DFT results

r2SCAN run on hexagonal N2SSc4Sn (#187) finished: unit cell volume (Z = 1) = 125.3 Å³
r2SCAN run on HgCdSeS (R3m) finished: unit cell volume (hexagonal axes) = 328.4 Å³, number of atoms in the cell = 12
PBE run on orthorhombic AsNbO10Ta2 (#38) finished: unit cell volume (28 atoms) = 458.2 Å³
SOGGA run on hexagonal GaTiZn (#194) finished: unit cell volume (6 atoms) = 88.11 Å³